| compound | symmetry | method | result |
|---|---|---|---|
| Ba4LaIn5 | P4/mmm | DFT (r2SCAN) | convex hull distance ΔE$_{hull}$ 53 meV per atom; cohesive energy (E$_{coh}$) 2.95 eV atom⁻¹; DOS at the Fermi level 0.57 per eV per atom; unenhanced Sommerfeld coefficient γ 13.4 mJ/(mol K²); volumetric mass density 5.63 g cm⁻³ |
| Ni$_{15}$Al$_{4}$As | #123 | DFT (r2SCAN) | convex hull distance ΔE$_{hull}$ 11 meV per atom; cohesive energy (E$_{coh}$) 4.72 eV atom⁻¹; DOS at the Fermi level 0.51 per eV per atom; unenhanced Sommerfeld coefficient γ 24.0 mJ/(mol K²); volumetric mass density 8.03 g cm⁻³ |
| Ru7Co | R-3m | PBEsol+DMFT | γ$_{el}$ 50.608 mJ/(mol K²) |
| Mg4RhPt2 | R-3m | DFT (r2SCAN) | convex hull distance ΔE$_{hull}$ 53 meV per atom; cohesive energy (E$_{coh}$) 4.06 eV atom⁻¹; DOS at the Fermi level 0.28 per eV per atom; unenhanced Sommerfeld coefficient γ 4.62 mJ/(mol K²); volumetric mass density 8.16 g cm⁻³; formation energy with SOC -0.658 eV atom⁻¹ |